Simulation summary

thiogallate-type cadmium aluminum selenide / LAK / unit-cell volume (Z = 2): 378.8 Å³
Na3In in I4/mmm, No. 139 / PET-OMat-S (machine-learned potential) / unit-cell volume (Z = 2): 243.5 Å³
CaY2SnO6 in P-1, No. 2 / PBE / unit-cell volume: 293.0 Å³ / number of formula units Z: 2 / volume per atom: 14.65 Å³
TaFe in Pm-3m, No. 221 / PBEsol / unit-cell volume (2 atoms): 27.75 Å³
ZrCo6Ge3Si3 in P-6m2, No. 187 / PBEsol / unit-cell volume (Z = 1): 159.3 Å³
CsNa3Ga4Sb16 in Pm, No. 6 / r²SCAN+rVV10 / unit-cell volume (24 atoms): 758.4 Å³
Suzuki phase Na6CdCl8 / PET-MAD-S 1.6 (machine-learned potential) / unit-cell volume (60 atoms): 1403 Å³
Pd9As8 in Fm-3m, No. 225 / r²SCAN+rVV10 / unit-cell volume: 1312 Å³ / number of atoms in the cell: 68